Calculated properties

r2SCAN+rVV10 predicts that Mg2Zn2Ta2O9 (P3c1) has a cell volume V of 322.5 Å³ and a number of formula units Z of 2. HSE06 hybrid DFT predicts that V$_{7}$Rh (#229) has a cell volume V (16 atoms) of 207.2 Å³ and a volume per atom of 12.95 Å³. r2SCAN+rVV10 predicts that CsInTe2 (C2/c) has a cell volume V (64 atoms) of 2746 Å³ and a volume per atom of 42.90 Å³. GGA-PBEsol gives CaBiSbTiO$_{6}$ (#146) a cell volume V (hexagonal axes) of 413.2 Å³, a number of formula units Z of 3 and a volume per atom of 13.77 Å³. MACE-MPA-0 (machine-learned potential) predicts that Ba$_{3}$La$_{4}$O$_{9}$ (#146) has a cell volume V (hexagonal axes, Z = 3) of 965.9 Å³. r2SCAN meta-GGA predicts that HfWTi$_{3}$C$_{5}$ (#160) has a cell volume V (hexagonal axes, Z = 3) of 319.5 Å³. PET-OMat-S (machine-learned potential) gives LaCu$_{2}$Ge$_{2}$ (#139) a cell volume V of 182.9 Å³ and a number of formula units Z of 2. r2SCAN meta-GGA predicts that FrRb(O$_{2}$)$_{2}$ (#12) has a cell volume V (Z = 2) of 268.6 Å³. r2SCAN meta-GGA predicts that HfZn$_{2}$Ga (#123) has a cell volume V (4 atoms) of 63.96 Å³. r2SCAN meta-GGA gives Li$_{2}$TiO$_{3}$ (#71) a cell volume V of 103.1 Å³ and a number of atoms in the cell of 12. GGA-PBEsol gives BaPbTi$_{2}$O$_{6}$ (#225) a cell volume V (40 atoms) of 492.9 Å³. r2SCAN+D4 gives Li$_{2}$AuBi (#62) a cell volume V of 303.4 Å³ and a number of formula units Z of 4. r2SCAN+rVV10 predicts that RbVN$_{2}$ (#122) has a cell volume V of 268.5 Å³, a number of formula units Z of 4 and a volume per atom of 16.78 Å³. r2SCAN meta-GGA predicts that RbSbF6 (Fm-3m) has a cell volume V (32 atoms) of 827.2 Å³. Stillinger-Weber (force field) predicts that Cd$_{3}$HgTeS$_{3}$ (#8) has a cell volume V of 431.3 Å³, a number of formula units Z of 2 and a volume per atom of 26.95 Å³. BEEF-vdW predicts that Ni3In2 (P63/mmc) has a cell volume V of 319.2 Å³, a number of atoms in the cell of 20 and a volume per atom of 15.96 Å³. GGA-PBEsol predicts that D022 TiAl$_{3}$ has a cell volume V (Z = 2) of 124.6 Å³. PBEsol0 gives Sr4BiAs (Cmcm) a cell volume V (24 atoms) of 839.7 Å³. r2SCAN-L gives KFeS$_{3}$ (#166) a cell volume V (hexagonal axes, Z = 6) of 637.3 Å³. GGA-PBEsol predicts that Hf$_{3}$PdSi$_{3}$ (#12) has a cell volume V of 460.1 Å³ and a number of formula units Z of 4. GGA-PBEsol predicts that Ag$_{6}$Co (#148) has a cell volume V (hexagonal axes, 21 atoms) of 333.0 Å³. GGA-PBEsol predicts that Ni$_{4}$LiCu (#10) has a cell volume V (6 atoms) of 63.58 Å³ and a volume per atom of 10.60 Å³. PET-OMAD-S (machine-learned potential) predicts that Ti$_{4}$AlC$_{2}$S (#187) has a cell volume V (8 atoms) of 103.0 Å³. r2SCAN+rVV10 predicts that Cs$_{14}$O$_{3}$Te$_{2}$ (#166) has a cell volume V (hexagonal axes) of 3340 Å³ and a number of formula units Z of 3. MACE-MPA-0+D3(BJ) (machine-learned potential) predicts that CsCaBr3 (P4/mbm) has a cell volume V of 364.6 Å³ and a number of atoms in the cell of 10. DFT-LDA gives MoCrN (P4/nmm) a cell volume V (Z = 2) of 61.15 Å³. GGA-PBE gives Cd4Se3S (P-43m) a cell volume V of 230.8 Å³ and a number of formula units Z of 1. r2SCAN meta-GGA predicts that LaPb$_{2}$BiO$_{6}$ (#148) has a cell volume V (hexagonal axes) of 498.9 Å³ and a number of formula units Z of 3. PET-OMat-S (machine-learned potential) gives TlCuMnN2 (P-4m2) a cell volume V of 80.98 Å³ and a number of formula units Z of 1. SevenNet-l3i5 (machine-learned potential) predicts that Rh$_{4}$Co (#12) has a cell volume V (10 atoms) of 135.8 Å³. CHGNet 0.3.0 (machine-learned potential) gives Ga$_{2}$Al$_{8}$P$_{4}$Sb$_{5}$As (#5) a cell volume V (40 atoms) of 997.2 Å³. r2SCAN meta-GGA gives Sc$_{2}$Ga$_{2}$Al (#127) a cell volume V of 186.1 Å³, a number of formula units Z of 2 and a volume per atom of 18.61 Å³.